Computed values

1. LaLuO3 (Pnma), Zr on Lu's site: r2SCAN with HSE06 band edges (remark: further charges may be stable) emission width at 300 K (hole capture at charge 0) 0.61 eV
2. Ba2ZnSi2O7 (No. 15), K_{Ba}: r2SCAN with HSE06 band edges (remark: further charges may be stable) emission width at 300 K (electron capture at charge 0) 0.68 eV